Formula, Space group, System, Functional, Remark, Result
monoclinic ordered MoSe0.5Te1.5, C2/m, "freestanding sheet, 2 layers", r2SCAN+rVV10, -, cleavage energy 0.36 J/m2
YMg5Pd2, Immm, -, r²SCAN, -, bulk modulus 62 GPa
orthorhombic La3SbS6, Cmc2_1, n-type carriers, HSE06 with spin–orbit coupling, -, Seebeck coefficient at 300 K (doping 1e+18 per cm³) -581 μV/K; Seebeck coefficient at 300 K (doping 1e+19 per cm³) -384 μV/K; Seebeck coefficient at 300 K (doping 1e+20 per cm³) -195 μV/K; Seebeck coefficient at 300 K (doping 1e+21 per cm³) -50 μV/K
tetragonal Nb5Te4, I4/m, single copper impurity atom, r²SCAN, it replaces Nb, heat of solution at saturation 0.44 eV; change of volume 4.8 Å³ per solute atom
rhombohedral AuSnSe2, R-3m, -, r2SCAN+rVV10, -, nearest neighbours (Au–Se) 2.38 Å; nearest neighbours (Sn–Se) 2.83 Å
Sb2Te(0001) on top of Sb2Te2Se(0001), -, -, r2SCAN+rVV10, this method failed a lab check: work of separation, work of separation 0.37 J/m²
tetragonal Ir2ZnAl, P4/mmm, -, r²SCAN, -, plasma energy (a) 7.1 eV; plasma energy (c) 6.6 eV
IrPd2Sn4, R-3m, -, r²SCAN, -, calculated band gap with spin-orbit coupling 0.00 eV
Au4AtCl3, Cmm2, -, r2SCAN+rVV10, -, electron mass (along b) 0.75 m_e; electron mass (along a) 0.76 m_e; electron mass (along c) 1.0 m_e
tetragonal AgCoB, P4/nmm, -, PET-OMat-S (machine-learned potential), -, lowest optical phonon at the zone centre (negative if imaginary) 90.83 cm⁻¹
LaGe5, Immm, -, DFT-LDA, without LO-TO splitting, highest zone-center phonon frequency 213 cm-1
triclinic C16H15NO4S, P-1, -, r2SCAN+rVV10, -, nearest neighbours (H–O) 0.98 Å; nearest neighbours (H–N) 1.03 Å; nearest neighbours (C–H) 1.08 Å; nearest neighbours (C–O) 1.23 Å; nearest neighbours (C–C) 1.38 Å; nearest neighbours (O–S) 1.51 Å